[MACE-MPA-0 (machine-learned potential)] O4TeZn (space group P2/c): cell volume = 140.8 Å³, number of formula units Z = 2